uranyl chloride [Pnma]
functional: r2SCAN meta-GGA
rms displacement at 298 K (U, a): 0.109 Å
rms displacement at 298 K (U, b): 0.086 Å
rms displacement at 298 K (U, c): 0.097 Å
rms displacement at 298 K (O, a): 0.139 Å
rms displacement at 298 K (O, b): 0.139 Å
rms displacement at 298 K (O, c): 0.135 Å

Ba(SCN)Cl·H2O [Pnma]
functional: r2SCAN+rVV10
rms displacement at 298 K (Ba, a): 0.114 Å
rms displacement at 298 K (Ba, b): 0.112 Å
rms displacement at 298 K (Ba, c): 0.126 Å
rms displacement at 298 K (C, a): 0.122 Å
rms displacement at 298 K (C, b): 0.123 Å
rms displacement at 298 K (C, c): 0.142 Å